## CuLaAs in #194
DFT (r2SCAN) results
net magnetic moment: 0.00 μB per formula unit

## TlZn2PtPd6 in #65
DFT (r2SCAN) results
net magnetic moment: 0.00 μB per formula unit